DFT results

r²SCAN predicts that AuAlWO6 (space group P1, no. 1) has a computed direct gap Eg^dir of 1.95 eV.